DFT results

Calculations on the (001) surface of La5Sb4S (space group I4/m) with r2SCAN meta-GGA yield a γ_surf of 0.53 J/m². With r2SCAN meta-GGA, we obtain for ordered Sc0.25Ga0.5Al0.25N (space group P3m1, trigonal) a hole conductivity effective mass (directional harmonic mean) of 0.621 mₑ.